Simulation summary

Within PBE, Au [Fm-3m] is found to have a volume of the unit cell of 71.75 Å³ and a number of atoms in the cell of 4. wurtzite aluminum nitride [#186] was studied in SCAN+rVV10, where its volume of the unit cell equals 41.26 Å³ and its number of atoms in the cell equals 4. Within PBEsol, MoSi$_{3}$C$_{4}$ [#8] is found to have a volume of the unit cell (16 atoms) of 175.9 Å³ and a volume per atom of 10.99 Å³. Within vdW-DF2, Bi$_{2}$BaO$_{4}$ [#166] is found to have a volume of the unit cell (hexagonal axes) of 470.7 Å³ and a number of atoms in the cell of 21. Within TM, Y$_{3}$CuN [#221] is found to have a volume of the unit cell (5 atoms) of 105.0 Å³. Sn$_{4}$MgBa$_{3}$O$_{12}$ [#25] was studied in PBEsol, where its volume of the unit cell equals 278.7 Å³ and its number of atoms in the cell equals 20. Ag$_{6}$SiMoO$_{8}$ [#146] was studied in PBE, where its volume of the unit cell (hexagonal axes, Z = 3) equals 759.0 Å³ and its volume per atom equals 15.81 Å³. Au$_{7}$GdCs$_{2}$ [#63] was studied in PBE+U, where its volume of the unit cell (40 atoms) equals 1139 Å³ and its volume per atom equals 28.47 Å³. Within r2SCAN, AgRbSiH$_{6}$ [#149] is found to have a volume of the unit cell (9 atoms) of 125.2 Å³. Within PET-OMat-S (machine-learned potential), InRh$_{3}$Mg$_{2}$ [#65] is found to have a volume of the unit cell (Z = 2) of 189.8 Å³ and a volume per atom of 15.82 Å³. Within r2SCAN+rVV10, Hg$_{8}$Te [#83] is found to have a volume of the unit cell of 240.0 Å³, a number of formula units Z of 1 and a volume per atom of 26.67 Å³. Al$_{2}$Pt$_{2}$La [#129] was studied in r2SCAN, where its volume of the unit cell equals 195.0 Å³ and its number of atoms in the cell equals 10. Within PBE+D3(BJ), ReSSe [#160] is found to have a volume of the unit cell (hexagonal axes) of 162.0 Å³ and a number of atoms in the cell of 9. Within r2SCAN, rhombohedral lanthanum aluminate [#167] is found to have a volume of the unit cell (hexagonal axes, Z = 6) of 327.3 Å³ and a volume per atom of 10.91 Å³. Within LDA, Al$_{2}$GaScN$_{4}$ [#6] is found to have a volume of the unit cell (8 atoms) of 91.33 Å³ and a volume per atom of 11.42 Å³. Within MACE-MPA-0 (machine-learned potential), CoCr$_{3}$ [#71] is found to have a volume of the unit cell of 91.48 Å³, a number of atoms in the cell of 8 and a volume per atom of 11.44 Å³.